Crystal & Space group & Method & Remark & Result \\
\hline
potassium manganese iodide (K$_2$MnI$_6$) & Fm$\bar{3}$m & r2SCAN+rVV10 & another spin order may be lower & net magnetic moment 3.13 μB/formula unit \\
calcium gallium germanide (Ca$_8$GaGe$_2$) & C2/m & r²SCAN & - & total spin moment 0.66 μB/formula unit \\
scandium chromium cobalt antimonide (ScCrCo$_2$Sb$_2$) & Pmn2$_1$ & r²SCAN & - & total spin moment 1.37 μB per formula unit \\
LiLaGe & Pnma & HSE & - & net magnetic moment 0.00 μB per formula unit \\
ZnIn2S4 & P21/m & r2SCAN+rVV10 & - & net magnetic moment 0.00 μB per formula unit \\
cesium cobalt tungsten nitride (Cs$_4$Co$_2$W$_2$N$_7$) & P$\bar{1}$ & r²SCAN & the magnetic order is undecided & magnetic moment per formula unit 0.00 μB \\
calcium aluminum germanide (Ca$_7$Al$_4$Ge$_6$) & Amm2 & r²SCAN & - & total spin moment per formula unit 0.00 μB \\
CsCl-type zirconium nitride & - & r²SCAN & the magnetic order is undecided & magnetic moment per formula unit 0.00 μB \\
CoNi$_5$Pt$_6$ intermetallic & Cmmm & r²SCAN & - & total magnetic moment 9.17 μB per formula unit \\
LaMo$_4$NO$_{15}$Pb$_3$ & P1 & r2SCAN+rVV10 & - & total magnetic moment 0.00 μB/formula unit \\
UB$_4$ (uranium tetraboride) & P4/mbm & LAK & in its own antiferromagnetic order & total magnetic moment 0.00 μB/formula unit \\
MnCoPd$_3$Ni$_3$ intermetallic & P$\bar{4}$m2 & GGA-PBEsol & another spin order may be lower & net magnetisation 8.79 μB per formula unit \\
hafnium tin oxide (Hf$_2$SnO$_5$) & Cmmm & r²SCAN & - & magnetic moment 0.00 μB per formula unit \\
rocksalt scandium phosphide & - & r2SCAN+rVV10 & - & total spin moment per formula unit 0.00 μB \\
Ti$_3$Pd$_5$ intermetallic & Cmmm & r²SCAN & - & net moment 0.00 μB/formula unit \\
Mo2Ru3Ni & P-6m2 & LDA & - & net moment per formula unit 0.00 μB \\
iron indium gallium selenide (Fe$_2$InGa$_3$Se$_8$) & C2 & HSE & another spin order may be lower & total spin moment 8.00 μB per formula unit \\
KSi2H & P3m1 & r2SCAN+rVV10 & - & total spin moment 0.00 μB per formula unit \\
As$_2$SSn & Pmn2$_1$ & rev-vdW-DF2 & - & net moment 0.00 μB/formula unit \\
CsMnI3 & P63/mmc & r2SCAN+U & - & magnetic moment 0.00 μB/formula unit \\
sodium molybdenum oxide (Na$_2$Mo$_3$O$_{10}$) & C2/c & r²SCAN & - & net moment 0.00 μB/formula unit \\
thallium silicide (Tl$_5$Si$_2$) & P2$_1$/c & r²SCAN & - & total magnetic moment 0.00 μB/formula unit \\
CHfSiV & R3m & GGA-PBEsol & - & total magnetic moment 0.37 μB/formula unit \\
Mg$_2$SeTe & I$\bar{4}$2d & GGA-PBE & - & total spin moment per formula unit 0.00 μB \\
Mn$_6$Co$_5$Ga intermetallic & Pmmm & r²SCAN & - & net magnetisation 18.23 μB per formula unit \\
platinum aluminum silicide (PtAlSi) & Pnma & r²SCAN & - & total spin moment 0.00 μB per formula unit \\
thallium tin antimonide (TlSn$_2$Sb) & Pmmn & r2SCAN+rVV10 & - & magnetic moment per formula unit 0.00 μB \\
La2FeCoO6 & P-1 & GGA-PBEsol & another spin order may be lower & net magnetisation 4.99 μB per formula unit \\
ZnWTe2Cl2 & P3m1 & r2SCAN+D4 & - & magnetic moment 0.00 μB per formula unit \\
CoHSiZr & P4/nmm & r²SCAN & - & net magnetic moment per f.u. 0.00 Bohr magnetons \\
lanthanum rhodium phosphide (LaRh$_2$P$_2$) & P4/nmm & r²SCAN & - & magnetic moment 0.00 μB/formula unit \\
thortveitite-type manganese pyrophosphate & C2/m & HSE06+D3 & D3 may have made this false; in its own antiferromagnetic order & net magnetic moment 0.00 μB per formula unit \\